DFT results

crystal & symmetry & method & shortest Ca nearest-neighbour distance [angstrom] & distance from Ca to its farthest first-shell neighbor [angstrom] \\
\hline
CaMg₅Se₆ & C2/m, no. 12 & DFT-r2SCAN & 2.871 & 2.882 \\